Computed values

beta-BeO by MS-B86bl -> conventional cell volume 58.54 Å³, number of formula units Z 4
ZnPb4S2Te3 [R3m] by DFT-r2SCAN -> conventional cell volume (hexagonal axes) 1125 Å³, number of atoms in the cell 30, volume per atom 37.51 Å³